Calculated properties

At the r²SCAN level, tetragonal ScNiPdAu intermetallic [I4̄m2] shows a volume-normalised absorption cross-section of a small spherical particle in water over 400–700 nm of 15 μm²/μm³ and a volume-normalised absorption cross-section of a small spherical particle in water over 700–1350 nm of 3.9 μm²/μm³.
According to r²SCAN, tetragonal yttrium rhodium iridium germanide YRhIrGe₂ [I4̄m2] has a 450 nm reflectance of 43 %, a 550 nm reflectance of 46 %, a 633 nm reflectance of 51 % and a 650 nm reflectance of 51 %.
At the r2SCAN+rVV10 shifted to the HSE06 gap level, rhombohedral Bi₂PbPo₂S₂ [R3̄m] shows a calculated blueshift of the absorption onset from the bandgap of 0.51 eV, a direct absorption onset at α = 10 μm⁻¹ of 1.52 eV, an absorption coefficient at 589 nm from direct transitions of 47 per μm and an ideal solar cell efficiency η (thickness L = 0.5 μm, direct absorption) of 12.0 %.
According to r2SCAN+rVV10, tetragonal tin antimonide SnSb [I4mm] has an unscreened Drude plasma energy of 7.01 eV, a minimum principal-axis bare plasma energy ħω_p,min of 2.75 eV, a lowest plasmon excitation energy of 14.57 eV, an interband absorption onset energy of 0.68 eV, a localized surface plasmon resonance quality factor −ε_1/ε_2 at 633 nm of 0.39 and a solar absorptance α_s (opaque) of 33 %.
According to r2SCAN+U, trigonal MnBaTeO₆ [P312] (600 K) has a frequency ω at which the normalized cumulative κ_L reaches 50% of 71 1/cm and a frequency ω at which the normalized cumulative κ_L reaches 90% of 274 1/cm.
At the r²SCAN level, trigonal Li₃SmBi₂ intermetallic [P3̄m1] shows a heat of formation of -0.83 eV per atom.
At the r²SCAN level, tetragonal Sc₃Ir₂Cu intermetallic [P4/mmm] shows a d_NN(Sc–Ir) of 2.77 Å and a d_NN(Sc–Cu) of 2.81 Å.
According to r²SCAN, tetragonal magnesium silver germanide Mg₅Ag₄Ge [P4/mmm] has a V_zz(Ge) of -3.26 ×10²¹ V/m², a η of the EFG at Ge of 0.00, an absolute value of eQV_zz/h at the germanium nucleus of 15.5 MHz and a highest Ge NQR frequency of 2.58 MHz.